First-principles data

AmCu3Te3 (space group R-3) was studied in r²SCAN, where its Cu 3d PDOS at EF (states/eV/Cu atom) equals 0.20, its Am 6d PDOS at EF (states/eV/Am atom) equals 0.13, its Am 5f PDOS at EF (states/eV/Am atom) equals 1.33, its Te 5s PDOS at EF (states/eV/Te atom) equals 0.009 and its Te 5p PDOS at EF (states/eV/Te atom) equals 0.41.
Ir3TiY2Si4 (space group P-4m2) was studied in r²SCAN, where its Y 4d PDOS at EF (states/eV/Y atom) equals 0.64, its Ti 3d PDOS at EF (states/eV/Ti atom) equals 1.32, its Ir 5d PDOS at EF (states/eV/Ir atom) equals 0.53 and its Si 3p PDOS at EF (states/eV/Si atom) equals 0.36.
Within r²SCAN, AuAgPdMg (space group F-43m) is found to have a Pd 4d PDOS at EF (states/eV/Pd atom) of 0.20, an Ag 4d PDOS at EF (states/eV/Ag atom) of 0.049 and an Au 5d PDOS at EF (states/eV/Au atom) of 0.059.
Zn5Ir2Ca5 (space group C2/m) was studied in r²SCAN, where its Ca 3d PDOS at EF (states/eV/Ca atom) equals 0.39, its Ir 5d PDOS at EF (states/eV/Ir atom) equals 0.37 and its Zn 3d PDOS at EF (states/eV/Zn atom) equals 0.007.
Ga5In2Ag4 (space group Immm) was studied in r²SCAN, where its Ag 4d PDOS at EF (states/eV/Ag atom) equals 0.054, its In 5s PDOS at EF (states/eV/In atom) equals 0.14, its In 5p PDOS at EF (states/eV/In atom) equals 0.25, its Ga 4s PDOS at EF (states/eV/Ga atom) equals 0.086 and its Ga 4p PDOS at EF (states/eV/Ga atom) equals 0.32.
Within r²SCAN, MoHf (space group Imma) is found to have a Hf 5d PDOS at EF (states/eV/Hf atom) of 0.71 and a Mo 4d PDOS at EF (states/eV/Mo atom) of 0.75.
Bi4GdO8 (space group Cm) was studied in r²SCAN, where its Gd 5d PDOS at EF (states/eV/Gd atom) equals 0.013, its Gd 4f PDOS at EF (states/eV/Gd atom) equals 0.004, its Bi 6s PDOS at EF (states/eV/Bi atom) equals 0.041, its Bi 6p PDOS at EF (states/eV/Bi atom) equals 0.004 and its O 2p PDOS at EF (states/eV/O atom) equals 0.058.
W2Yb2C3 (space group C2/m) was studied in r²SCAN, where its Yb 5d PDOS at EF (states/eV/Yb atom) equals 0.22, its Yb 4f PDOS at EF (states/eV/Yb atom) equals 2.84, its W 5d PDOS at EF (states/eV/W atom) equals 0.34 and its C 2p PDOS at EF (states/eV/C atom) equals 0.10.
Within r²SCAN+rVV10, SnIn2BiTe4 (space group P2/m) is found to have a Bi 6s PDOS at EF (states/eV/Bi atom) of 0.013, a Bi 6p PDOS at EF (states/eV/Bi atom) of 0.29, an In 5s PDOS at EF (states/eV/In atom) of 0.38, an In 5p PDOS at EF (states/eV/In atom) of 0.11, a Sn 5s PDOS at EF (states/eV/Sn atom) of 0.11 and a Sn 5p PDOS at EF (states/eV/Sn atom) of 0.28.
BaAgCu2F8 (space group I-4) was studied in r²SCAN+U, where its Ag 4d PDOS at EF (states/eV/Ag atom) equals 1.50, its Ba 5d PDOS at EF (states/eV/Ba atom) equals 0.011, its Cu 3d PDOS at EF (states/eV/Cu atom) equals 0.34 and its F 2p PDOS at EF (states/eV/F atom) equals 0.24.
Pd2Se3 (space group Pbcn) was studied in r²SCAN, where its Pd 4d PDOS at EF (states/eV/Pd atom) equals 0.41 and its Se 4p PDOS at EF (states/eV/Se atom) equals 0.47.
CuTb2Ge6 (space group Amm2) was studied in r²SCAN, where its Tb 5d PDOS at EF (states/eV/Tb atom) equals 0.29, its Cu 3d PDOS at EF (states/eV/Cu atom) equals 0.066, its Ge 4s PDOS at EF (states/eV/Ge atom) equals 0.024 and its Ge 4p PDOS at EF (states/eV/Ge atom) equals 0.17.
Within r²SCAN, CoNi8Rh4 (space group C2/m) is found to have a Co 3d PDOS at EF (states/eV/Co atom) of 0.84, a Ni 3d PDOS at EF (states/eV/Ni atom) of 0.89 and a Rh 4d PDOS at EF (states/eV/Rh atom) of 0.79.
Within r²SCAN, InCuPd4 (space group C2/m) is found to have a Pd 4d PDOS at EF (states/eV/Pd atom) of 0.31, a Cu 3d PDOS at EF (states/eV/Cu atom) of 0.14, an In 5s PDOS at EF (states/eV/In atom) of 0.090 and an In 5p PDOS at EF (states/eV/In atom) of 0.34.
Within r²SCAN, Ce3NS3 (space group Pnma) is found to have a Ce 5d PDOS at EF (states/eV/Ce atom) of 0.033, a Ce 4f PDOS at EF (states/eV/Ce atom) of 0.75, a N 2p PDOS at EF (states/eV/N atom) of 0.006 and a S 3p PDOS at EF (states/eV/S atom) of 0.006.
Within r²SCAN, Sn2Y5Si2 (space group Cmce) is found to have an Y 4d PDOS at EF (states/eV/Y atom) of 0.43, a Sn 5s PDOS at EF (states/eV/Sn atom) of 0.010, a Sn 5p PDOS at EF (states/eV/Sn atom) of 0.33 and a Si 3p PDOS at EF (states/eV/Si atom) of 0.18.
Within r²SCAN, SnGaO2 (space group R-3m) is found to have a Ga 4s PDOS at EF (states/eV/Ga atom) of 0.007, a Ga 4p PDOS at EF (states/eV/Ga atom) of 0.005, a Sn 5s PDOS at EF (states/eV/Sn atom) of 0.13, a Sn 5p PDOS at EF (states/eV/Sn atom) of 0.19 and an O 2p PDOS at EF (states/eV/O atom) of 0.027.
Within r²SCAN, La4Ge2C (space group Cmce) is found to have a La 5d PDOS at EF (states/eV/La atom) of 0.069, a La 4f PDOS at EF (states/eV/La atom) of 0.012, a Ge 4s PDOS at EF (states/eV/Ge atom) of 0.00, a Ge 4p PDOS at EF (states/eV/Ge atom) of 0.034 and a C 2p PDOS at EF (states/eV/C atom) of 0.11.
Bi2RuLa5 (space group Pnma) was studied in r²SCAN+rVV10, where its La 5d PDOS at EF (states/eV/La atom) equals 0.98, its La 4f PDOS at EF (states/eV/La atom) equals 0.098, its Ru 4d PDOS at EF (states/eV/Ru atom) equals 0.34, its Bi 6s PDOS at EF (states/eV/Bi atom) equals 0.008 and its Bi 6p PDOS at EF (states/eV/Bi atom) equals 0.15.
Within r²SCAN, InPdNb2 (space group Pmma) is found to have a Nb 4d PDOS at EF (states/eV/Nb atom) of 0.63, a Pd 4d PDOS at EF (states/eV/Pd atom) of 0.24, an In 5s PDOS at EF (states/eV/In atom) of 0.058 and an In 5p PDOS at EF (states/eV/In atom) of 0.30.
Within r²SCAN, Sc3Te (space group P4/mmm) is found to have a Sc 3d PDOS at EF (states/eV/Sc atom) of 1.05, a Te 5s PDOS at EF (states/eV/Te atom) of 0.002 and a Te 5p PDOS at EF (states/eV/Te atom) of 0.049.
MgIrPtAl (space group F-43m) was studied in r²SCAN, where its Ir 5d PDOS at EF (states/eV/Ir atom) equals 0.48, its Pt 5d PDOS at EF (states/eV/Pt atom) equals 0.38 and its Al 3p PDOS at EF (states/eV/Al atom) equals 0.24.
Within r²SCAN+rVV10, Cs3LiU2S6 (space group C2/m) is found to have a U 6d PDOS at EF (states/eV/U atom) of 0.061, a U 5f PDOS at EF (states/eV/U atom) of 0.83 and a S 3p PDOS at EF (states/eV/S atom) of 0.033.
Within r²SCAN+rVV10, Ru2Y5Te2 (space group Cmce) is found to have an Y 4d PDOS at EF (states/eV/Y atom) of 0.43, a Ru 4d PDOS at EF (states/eV/Ru atom) of 0.40, a Te 5s PDOS at EF (states/eV/Te atom) of 0.008 and a Te 5p PDOS at EF (states/eV/Te atom) of 0.063.
Within r²SCAN, PtPdNi2 (space group Pmmm) is found to have a Ni 3d PDOS at EF (states/eV/Ni atom) of 1.62, a Pd 4d PDOS at EF (states/eV/Pd atom) of 0.62 and a Pt 5d PDOS at EF (states/eV/Pt atom) of 0.57.
SnGaZr2 (space group P21/m) was studied in r²SCAN, where its Zr 4d PDOS at EF (states/eV/Zr atom) equals 0.73, its Ga 4s PDOS at EF (states/eV/Ga atom) equals 0.004, its Ga 4p PDOS at EF (states/eV/Ga atom) equals 0.078, its Sn 5s PDOS at EF (states/eV/Sn atom) equals 0.004 and its Sn 5p PDOS at EF (states/eV/Sn atom) equals 0.078.
Sn3Ni4MgSr2 (space group P-4m2) was studied in r²SCAN, where its Sr 4d PDOS at EF (states/eV/Sr atom) equals 0.51, its Ni 3d PDOS at EF (states/eV/Ni atom) equals 0.69, its Sn 5s PDOS at EF (states/eV/Sn atom) equals 0.042 and its Sn 5p PDOS at EF (states/eV/Sn atom) equals 0.64.
Zr6GeTe2 (space group P-62m) was studied in r²SCAN, where its Zr 4d PDOS at EF (states/eV/Zr atom) equals 0.90, its Ge 4s PDOS at EF (states/eV/Ge atom) equals 0.012, its Ge 4p PDOS at EF (states/eV/Ge atom) equals 0.12, its Te 5s PDOS at EF (states/eV/Te atom) equals 0.011 and its Te 5p PDOS at EF (states/eV/Te atom) equals 0.074.
Within r²SCAN, NiSnP (space group P21/c) is found to have a Ni 3d PDOS at EF (states/eV/Ni atom) of 0.15, a Sn 5s PDOS at EF (states/eV/Sn atom) of 0.018, a Sn 5p PDOS at EF (states/eV/Sn atom) of 0.084 and a P 3p PDOS at EF (states/eV/P atom) of 0.16.
Within r²SCAN+rVV10, Hg2ReF6 (space group P-31m) is found to have a Hg 5d PDOS at EF (states/eV/Hg atom) of 0.008, a Re 5d PDOS at EF (states/eV/Re atom) of 1.82 and a F 2p PDOS at EF (states/eV/F atom) of 0.19.
RhNi7 (space group Fm-3m) was studied in r²SCAN, where its Ni 3d PDOS at EF (states/eV/Ni atom) equals 1.14 and its Rh 4d PDOS at EF (states/eV/Rh atom) equals 0.93.
Within r²SCAN, AgIn6Ga3 (space group P21/c) is found to have an Ag 4d PDOS at EF (states/eV/Ag atom) of 0.052, an In 5s PDOS at EF (states/eV/In atom) of 0.11, an In 5p PDOS at EF (states/eV/In atom) of 0.31, a Ga 4s PDOS at EF (states/eV/Ga atom) of 0.094 and a Ga 4p PDOS at EF (states/eV/Ga atom) of 0.29.